Calculated properties

Formula	Space group	Functional	Energy above the ground-state hull [meV/atom]	Cohesive energy (E_coh) [eV/atom]	Total density of states (TDOS) at EF [per eV per atom]	Band-structure Sommerfeld coefficient γ_band [mJ/(mol K²)]	ρ [g/cm3]	ΔEf with SOC [eV/atom]
Ca₂TiPt₄Ga₃	P4̄m2	DFT (r2SCAN)	23	4.96	0.46	10.8	9.93	-0.940
MoPt₉Al₂	P4/mmm	DFT (r2SCAN)	26	5.90	0.48	13.4	17.65	-0.550